Simulation summary

body-centered tetragonal In(101)/TaN(10-10) (P-62m) junction
functional: r²SCAN+rVV10
shortest interatomic distance across the interface: 2.43 Å

PtGa (space group P6/mmm), (10-11) surface
functional: DFT (r2SCAN)
surface energy per unit area: 1.27 J/m²